First-principles data

Compound, Space group, Theory, Remark, Result
Na3P, Fm-3m, r²SCAN, -, unit-cell volume 332.3 Å³; number of atoms in the cell 16
Hf2W2C3, "C2/m, monoclinic", GGA-PBEsol, -, unit-cell volume (14 atoms) 175.2 Å³
AlCs3H4I2, "P4/nbm, tetragonal", r²SCAN, -, unit-cell volume 628.6 Å³; number of formula units Z 2
AlLi2SrSe4, "I222, orthorhombic", GGA-PBEsol, -, unit-cell volume (Z = 2) 369.9 Å³
V2BiLiO7, "P2_1, monoclinic", PBE+U, -, unit-cell volume (22 atoms) 363.4 Å³
Zn4MoZr, "F-43m, cubic", r²SCAN, -, unit-cell volume (Z = 4) 358.4 Å³
Cs2CaH2F2, I4/mmm, PET-MAD-S 1.6+D3(BJ) (machine-learned potential), -, unit-cell volume (Z = 2) 310.6 Å³; volume per atom 22.19 Å³
Al3GaBi4S8, P-1, GGA-PBEsol, -, unit-cell volume 348.7 Å³; number of formula units Z 1
TiPbO2Te, "P4/mmm, tetragonal", GGA-PBE, -, unit-cell volume (5 atoms) 94.86 Å³
AlIn2Ba2, "C2/m, monoclinic", r²SCAN, -, unit-cell volume (Z = 4) 702.2 Å³
Sn3NbTi12, "Pmmm, orthorhombic", r²SCAN, -, unit-cell volume 287.5 Å³; number of atoms in the cell 16; volume per atom 17.97 Å³
InAuTe4, "P-1, triclinic", HSE12s, doubtful, unit-cell volume 185.6 Å³; number of formula units Z 1
Y8SiBi3Te4, R-3m, r2SCAN+rVV10, -, unit-cell volume (hexagonal axes) 1412 Å³; number of formula units Z 3
beta-zinc oxalate, -, r2SCAN+rVV10, -, unit-cell volume 140.6 Å³; number of formula units Z 2
Cr2BaO5, "Pmmn, orthorhombic", r2SCAN+rVV10, -, unit-cell volume (Z = 2) 219.9 Å³
Sr4Ti2MoRuO12, I4/mmm, HSE06, -, unit-cell volume 481.0 Å³; number of atoms in the cell 40
AuNb3Ta2, "Cmmm, orthorhombic", SevenNet-l3i5 (machine-learned potential), -, unit-cell volume (Z = 2) 219.4 Å³
B3PS3, "C222_1, orthorhombic", r²SCAN, -, unit-cell volume (28 atoms) 373.8 Å³
TaSe2 (tantalum diselenide), "Pa-3, cubic", SevenNet-0 (machine-learned potential), -, unit-cell volume (12 atoms) 263.1 Å³
PtPd3Sc4Sb4, "P-43m, cubic", r²SCAN, -, unit-cell volume (Z = 1) 255.5 Å³
Al4Fe3Mn2, "P-3m1, trigonal", LDA, -, unit-cell volume 102.4 Å³; number of formula units Z 1
NiMgP2O7, "Cc, monoclinic", r2SCAN+U, -, unit-cell volume 474.8 Å³; number of atoms in the cell 44
LaLi3, "Cmcm, orthorhombic", r²SCAN, -, unit-cell volume (Z = 4) 406.2 Å³
C4H7BrClNS2, Cc, r²SCAN, -, unit-cell volume (64 atoms) 869.6 Å³; volume per atom 13.59 Å³
BiMg3N, "P6_3/mmc, hexagonal", r²SCAN, -, unit-cell volume (Z = 12) 1031 Å³
AlW, "Pm-3m, cubic", r²SCAN, -, unit-cell volume (Z = 1) 30.22 Å³; volume per atom 15.11 Å³
CoWTi2, "Cmmm, orthorhombic", vdW-DF2, -, unit-cell volume 123.8 Å³; number of atoms in the cell 8; volume per atom 15.47 Å³
NbO2Cl, Ama2, optB86b-vdW, -, unit-cell volume (Z = 4) 258.1 Å³
C9H11NOS, P-1, r2SCAN+rVV10, -, unit-cell volume 427.3 Å³; number of atoms in the cell 46; volume per atom 9.290 Å³
CdO (cadmium oxide), "Fm-3m, cubic", GGA-PBE, -, unit-cell volume (Z = 4) 108.0 Å³; volume per atom 13.50 Å³
AlZn2Au8, "C2/m, monoclinic", HISS, -, unit-cell volume (22 atoms) 365.0 Å³
Pd2Sc3, "P4/mbm, tetragonal", r²SCAN, -, unit-cell volume 198.8 Å³; number of atoms in the cell 10